Simulation summary

Cu2Ga2Te3Se (space group C2) by r²SCAN -> dE_g/dT due to thermal expansion at 300 K -0.13 meV/K, ΔEg from zero-point lattice expansion -20 meV, ΔEg(300 K) from thermal expansion (incl. zero-point) -44 meV
C8H16N2S4 (space group P21/c) by r2SCAN+rVV10 -> occupation n_2p per C atom 2.9, band center ε_2p − E_VBM of occupied C states -5.49 eV, occupation n_1s per H atom 0.7, band center ε_1s − E_VBM of occupied H states -5.55 eV, occupation n_2p per N atom 2.9, band center ε_2p − E_VBM of occupied N states -5.12 eV